Calculated properties

1L-ZrS<sub>2</sub> on a palladium(111) electrode; r2SCAN+rVV10; rigid work of separation 1.555 J m-2; vertical distance between the monolayer and the surface 2.004 angstrom; work function Φ of the contact 5.302 eV; vacuum-level shift ΔE<sub>vac</sub> upon sheet adsorption 0.163 eV
1L-GaTe on a silver(100) electrode; r2SCAN+rVV10; rigid work of separation 0.594 J m-2; vertical distance between the monolayer and the surface 2.73 angstrom; work function Φ of the contact 4.31 eV
monolayer MoTe2 on Ta(111); r2SCAN+rVV10; rigid work of separation 1.61 J m-2; vertical distance between the monolayer and the surface 2.30 angstrom; work function Φ of the contact 3.91 eV; vacuum-level shift ΔE<sub>vac</sub> upon sheet adsorption 0.379 eV
1L-MoTe<sub>2</sub> on an aluminum(111) electrode; r2SCAN+rVV10; rigid work of separation 0.424 J m-2; vertical distance between the monolayer and the surface 3.264 angstrom; work function Φ of the contact 4.036 eV
1L-WSi<sub>2</sub>N<sub>4</sub> on a Ti<sub>2</sub>CCl<sub>2</sub> electrode; r2SCAN+rVV10; rigid work of separation 0.286 J m-2; vertical distance between the monolayer and the surface 3.29 angstrom; work function Φ of the contact 4.87 eV; vacuum-level shift ΔE<sub>vac</sub> upon sheet adsorption -0.0168 eV
1L-ZrS<sub>2</sub> on a tungsten disilicide (110) electrode; r2SCAN+rVV10; rigid work of separation 0.981 J m-2; vertical distance between the monolayer and the surface 2.616 angstrom; work function Φ of the contact 4.293 eV; vacuum-level shift ΔE<sub>vac</sub> upon sheet adsorption 0.934 eV
1L-MoS<sub>2</sub> on a niobium diselenide electrode; r2SCAN+rVV10; rigid work of separation 0.306 J m-2; vertical distance between the monolayer and the surface 3.346 angstrom; work function Φ of the contact 5.791 eV; vacuum-level shift ΔE<sub>vac</sub> upon sheet adsorption -0.157 eV
1L-antimonene on a molybdenum disilicide (110) electrode; r2SCAN+rVV10; rigid work of separation 1.297 J m-2; vertical distance between the monolayer and the surface 2.642 angstrom; work function Φ of the contact 4.144 eV; vacuum-level shift ΔE<sub>vac</sub> upon sheet adsorption -0.062 eV